Compound & Space group & Functional & Result \\
\hline
yttrium silver bismuth sulfide (Y$_2$Ag$_3$BiS$_6$) & C2/m, #12 & r2SCAN meta-GGA & silver 4d occupation number per atom 9.9; DOS-weighted average of E − E$_{VBM}$ over occupied Ag 4d states -3.19 eV; yttrium 4d occupation number per atom 1.8; bismuth 6s occupation number per atom 2.0; DOS-weighted average of E − E$_{VBM}$ over occupied Bi 6s states -10.30 eV; bismuth 6p occupation number per atom 2.1 \\
La-Co-Ga compound La$_2$Co$_3$Ga & Fmmm, #69 & r2SCAN meta-GGA & gallium 4s occupation number per atom 1.3; centroid of the occupied Ga 4s PDOS (E$_F$ = 0) -6.47 eV; gallium 4p occupation number per atom 2.3; centroid of the occupied Ga 4p PDOS (E$_F$ = 0) -2.20 eV \\